{"compound": "ordered InAs₀.₇₅P₀.₂₅", "space_group": "P4̄3m, no. 215", "system": "600 K", "method": "r2SCAN+rVV10", "cubic anharmonicity of the forces at classical thermal amplitudes as a percentage of the harmonic term": 25, "percentage contribution of four-phonon processes to the scattering of heat-carrying phonons": 43, "100 × κ_C/(κ_P + κ_C)": 2}
{"compound": "Ca3 N2 O1 Zn1", "space_group": "P4/mmm, no. 123", "system": "300 K", "method": "r2SCAN", "cubic anharmonicity of the forces at classical thermal amplitudes as a percentage of the harmonic term": 18, "percentage contribution of four-phonon processes to the scattering of heat-carrying phonons": 8, "100 × κ_C/(κ_P + κ_C)": 3}
{"compound": "Ba1 Fe2 O6 Sr2", "space_group": "I4/mmm, no. 139", "system": "300 K", "method": "r2SCAN+U", "cubic anharmonicity of the forces at classical thermal amplitudes as a percentage of the harmonic term": 16, "percentage contribution of four-phonon processes to the scattering of heat-carrying phonons": 10, "100 × κ_C/(κ_P + κ_C)": 9}
{"compound": "Al2 Mg1 S6 Te1", "space_group": "C2/c, no. 15", "system": "300 K", "method": "r2SCAN", "cubic anharmonicity of the forces at classical thermal amplitudes as a percentage of the harmonic term": 18, "percentage contribution of four-phonon processes to the scattering of heat-carrying phonons": 11, "100 × κ_C/(κ_P + κ_C)": 9}
{"compound": "MgMn2V2O8", "space_group": "Amm2", "system": "at 300 K", "method": "r2SCAN+U", "cubic anharmonicity of the forces at classical thermal amplitudes as a percentage of the harmonic term": 15, "percentage contribution of four-phonon processes to the scattering of heat-carrying phonons": 10, "100 × κ_C/(κ_P + κ_C)": 13}
{"compound": "BaZnOS (barium zinc oxysulfide)", "space_group": "Cmcm, no. 63", "system": "300 K", "method": "r2SCAN", "cubic anharmonicity of the forces at classical thermal amplitudes as a percentage of the harmonic term": 21, "percentage contribution of four-phonon processes to the scattering of heat-carrying phonons": 10, "100 × κ_C/(κ_P + κ_C)": 5}
{"compound": "Mo1 O5 S1", "space_group": "P1̄, no. 2", "system": "300 K", "method": "r2SCAN+U", "cubic anharmonicity of the forces at classical thermal amplitudes as a percentage of the harmonic term": 14}
{"compound": "enstatite (magnesium metasilicate)", "system": "600 K", "method": "r2SCAN", "cubic anharmonicity of the forces at classical thermal amplitudes as a percentage of the harmonic term": 18, "percentage contribution of four-phonon processes to the scattering of heat-carrying phonons": 14, "100 × κ_C/(κ_P + κ_C)": 33}
{"compound": "Fr2 O12 Sr1 V4", "space_group": "P4/mmm, no. 123", "system": "300 K", "method": "r2SCAN+U", "cubic anharmonicity of the forces at classical thermal amplitudes as a percentage of the harmonic term": 15}
{"compound": "B2 Ba1 C2", "space_group": "I4/mcm, no. 140", "system": "300 K", "method": "r2SCAN", "cubic anharmonicity of the forces at classical thermal amplitudes as a percentage of the harmonic term": 13, "percentage contribution of four-phonon processes to the scattering of heat-carrying phonons": 11, "100 × κ_C/(κ_P + κ_C)": 1}
{"compound": "Cr2 F6 Sr1", "space_group": "C2/m, no. 12", "system": "300 K", "method": "r2SCAN+U", "cubic anharmonicity of the forces at classical thermal amplitudes as a percentage of the harmonic term": 23, "percentage contribution of four-phonon processes to the scattering of heat-carrying phonons": 17, "100 × κ_C/(κ_P + κ_C)": 23}
{"compound": "MnRuSe2", "space_group": "P-4m2", "system": "at 600 K", "method": "r2SCAN+rVV10", "cubic anharmonicity of the forces at classical thermal amplitudes as a percentage of the harmonic term": 28, "percentage contribution of four-phonon processes to the scattering of heat-carrying phonons": 13, "100 × κ_C/(κ_P + κ_C)": 2}
{"compound": "Ge1 O8 Sr1 V2", "space_group": "C2/c, no. 15", "system": "600 K", "method": "r2SCAN", "cubic anharmonicity of the forces at classical thermal amplitudes as a percentage of the harmonic term": 20, "percentage contribution of four-phonon processes to the scattering of heat-carrying phonons": 14, "100 × κ_C/(κ_P + κ_C)": 35}
{"compound": "Ba₂MgSi₂O₇ (barium magnesium disilicate)", "space_group": "P4̄2₁m, no. 113", "system": "600 K", "method": "r2SCAN", "cubic anharmonicity of the forces at classical thermal amplitudes as a percentage of the harmonic term": 20, "percentage contribution of four-phonon processes to the scattering of heat-carrying phonons": 11, "100 × κ_C/(κ_P + κ_C)": 26}
{"compound": "Ag1 Cu2 Se4 V1", "space_group": "P4̄2m, no. 111", "system": "300 K", "method": "r2SCAN", "cubic anharmonicity of the forces at classical thermal amplitudes as a percentage of the harmonic term": 21, "percentage contribution of four-phonon processes to the scattering of heat-carrying phonons": 18, "100 × κ_C/(κ_P + κ_C)": 2}
{"compound": "Ge1 Pt1 S3", "space_group": "C2/m, no. 12", "system": "600 K", "method": "r2SCAN+rVV10", "cubic anharmonicity of the forces at classical thermal amplitudes as a percentage of the harmonic term": 22, "percentage contribution of four-phonon processes to the scattering of heat-carrying phonons": 19, "100 × κ_C/(κ_P + κ_C)": 1}
{"compound": "Gd1 I1 S1", "space_group": "Pmmn, no. 59", "system": "600 K", "method": "r2SCAN+rVV10", "cubic anharmonicity of the forces at classical thermal amplitudes as a percentage of the harmonic term": 27, "percentage contribution of four-phonon processes to the scattering of heat-carrying phonons": 38, "100 × κ_C/(κ_P + κ_C)": 10}
{"compound": "HfSe₃ (hafnium triselenide)", "space_group": "P2₁/m, no. 11", "system": "300 K", "method": "r2SCAN+rVV10", "cubic anharmonicity of the forces at classical thermal amplitudes as a percentage of the harmonic term": 17, "percentage contribution of four-phonon processes to the scattering of heat-carrying phonons": 11, "100 × κ_C/(κ_P + κ_C)": 2}
{"compound": "Ir3Si", "space_group": "I4/mcm", "system": "at 300 K", "method": "r2SCAN", "cubic anharmonicity of the forces at classical thermal amplitudes as a percentage of the harmonic term": 14, "percentage contribution of four-phonon processes to the scattering of heat-carrying phonons": 18, "100 × κ_C/(κ_P + κ_C)": 4}
{"compound": "As4 Ga4 Hg1 S1", "space_group": "R3m, no. 160", "system": "300 K", "method": "r2SCAN", "cubic anharmonicity of the forces at classical thermal amplitudes as a percentage of the harmonic term": 17, "percentage contribution of four-phonon processes to the scattering of heat-carrying phonons": 17, "100 × κ_C/(κ_P + κ_C)": 2}
{"compound": "Ba1 Ca1 Mn2 O5", "space_group": "P4/mmm, no. 123", "system": "600 K", "method": "r2SCAN+U", "cubic anharmonicity of the forces at classical thermal amplitudes as a percentage of the harmonic term": 22, "percentage contribution of four-phonon processes to the scattering of heat-carrying phonons": 13, "100 × κ_C/(κ_P + κ_C)": 12}
{"compound": "Na2NiO2", "space_group": "Cmc21", "system": "at 600 K", "method": "r2SCAN+U", "cubic anharmonicity of the forces at classical thermal amplitudes as a percentage of the harmonic term": 26, "percentage contribution of four-phonon processes to the scattering of heat-carrying phonons": 23, "100 × κ_C/(κ_P + κ_C)": 12}
{"compound": "CuAlP2S6", "space_group": "R3", "system": "at 300 K", "method": "r2SCAN+rVV10", "cubic anharmonicity of the forces at classical thermal amplitudes as a percentage of the harmonic term": 16, "percentage contribution of four-phonon processes to the scattering of heat-carrying phonons": 11, "100 × κ_C/(κ_P + κ_C)": 3}
{"compound": "TiPt8", "space_group": "I4/mmm", "system": "at 300 K", "method": "r2SCAN", "cubic anharmonicity of the forces at classical thermal amplitudes as a percentage of the harmonic term": 16, "percentage contribution of four-phonon processes to the scattering of heat-carrying phonons": 6}
{"compound": "Ca4As2S", "space_group": "I-42d", "system": "at 600 K", "method": "r2SCAN", "cubic anharmonicity of the forces at classical thermal amplitudes as a percentage of the harmonic term": 24, "percentage contribution of four-phonon processes to the scattering of heat-carrying phonons": 26, "100 × κ_C/(κ_P + κ_C)": 38}
{"compound": "Ag1 Al1 Se1 Te1", "space_group": "I2₁2₁2₁, no. 24", "system": "300 K", "method": "r2SCAN+rVV10", "cubic anharmonicity of the forces at classical thermal amplitudes as a percentage of the harmonic term": 22, "percentage contribution of four-phonon processes to the scattering of heat-carrying phonons": 33, "100 × κ_C/(κ_P + κ_C)": 18}
{"compound": "Y₃Sc₂Al₃O₁₂ (yttrium scandium aluminum garnet)", "space_group": "Ia3̄d, no. 230", "system": "600 K", "method": "r2SCAN", "cubic anharmonicity of the forces at classical thermal amplitudes as a percentage of the harmonic term": 19, "percentage contribution of four-phonon processes to the scattering of heat-carrying phonons": 7, "100 × κ_C/(κ_P + κ_C)": 36}
{"compound": "kagome-staircase nickel orthovanadate", "system": "300 K", "method": "r2SCAN+U", "cubic anharmonicity of the forces at classical thermal amplitudes as a percentage of the harmonic term": 15, "percentage contribution of four-phonon processes to the scattering of heat-carrying phonons": 3, "100 × κ_C/(κ_P + κ_C)": 4}